First-principles data

In2CuPSe2 (I-4m2, tetragonal) was studied in vdW-DF2, where its conventional cell volume (Z = 2) equals 346.8 Å³.

Within DFT-r2SCAN, Ti2VMo2 (I4/mmm) is found to have a cell volume (10 atoms) of 156.1 Å³.

ordered CsBa0.5Sr0.5Cl3 (P4/m, tetragonal) was studied in DFT-HSE06, where its unit cell volume (10 atoms) equals 383.6 Å³ and its volume per atom equals 38.36 Å³.

Within DFT-r2SCAN, iron dioxide (P42/mnm, tetragonal) is found to have a volume of the unit cell of 52.44 Å³, a number of atoms in the cell of 6 and a volume per atom of 8.740 Å³.

Nb2ScKO6 (I-42m, tetragonal) was studied in DFT (LDA), where its unit cell volume (Z = 2) equals 234.1 Å³ and its volume per atom equals 11.71 Å³.

Within r2SCAN+rVV10, Ag3Sm2RbSe5 (Cmcm, orthorhombic) is found to have a cell volume V (44 atoms) of 1143 Å³.

AlRuTi (Cmcm, orthorhombic) was studied in DFT-PBEsol, where its conventional cell volume equals 179.4 Å³ and its number of atoms in the cell equals 12.

ordered Sr0.25Ca0.75CrO3 (Pm, monoclinic) was studied in PBE+U, where its conventional cell volume (20 atoms) equals 222.4 Å³.